Simulation summary

hexagonal Sc3CuAl3Sn2 in P-62m, no. 189 by r2SCAN => energy of formation -0.53 eV per atom
monoclinic C17H16N2O5 in Cc, no. 9 by r2SCAN+rVV10 => energy of formation -0.15 eV per atom
orthorhombic BaRh5P2 in Immm, no. 71 by r2SCAN => energy of formation -0.73 eV per atom
triclinic CuSn(BO3)2 in P-1, no. 2 by r2SCAN+U => energy of formation -2.08 eV per atom